| crystal | space group | theory | remark | total spin moment [μB/formula unit] |
|---|---|---|---|---|
| CsTl3Bi2 | P6/mmm | r2SCAN+rVV10 | - | 0.00 |
| Zn3MnTe4 | P-43m | r2SCAN+rVV10 | - | 0.00 |
| Ca4GeSi | P21/m | r2SCAN meta-GGA | - | 0.00 |
| MnRuAs | P-62m | DFT (PBE) | - | 3.98 |
| Ag6TiCr2F18 | P-3m1 | r2SCAN meta-GGA | another spin order may be lower | 4.00 |
| TaNbBC | Cmcm | DFT (PBEsol) | - | 0.00 |
| LaNbF7 | P21/c | r2SCAN+rVV10 | - | 1.00 |
| NbV4Mn5 | P4/mmm | r2SCAN meta-GGA | - | 0.00 |
| Ir2B3 | P63/mmc | r2SCAN meta-GGA | - | 0.00 |
| La5Ag3 | I4/mcm | r2SCAN meta-GGA | - | 2.50 |
| Cr4SiN3 | P63/mmc | r2SCAN meta-GGA | not the ground state | 9.70 |
| Ba3SrMg2Si4O14 | Cm | r2SCAN meta-GGA | - | 0.00 |
| ZnAl2TaS6 | P2/c | r2SCAN+rVV10 | - | 0.00 |
| Ni3Ag3O4 | R-3m | DFT-LDA | another spin order may be lower | 0.96 |
| InTi3N3 | P4/nmm | r2SCAN+rVV10 | - | 0.00 |
| Ti4C3 | C2/m | r2SCAN meta-GGA | - | 0.00 |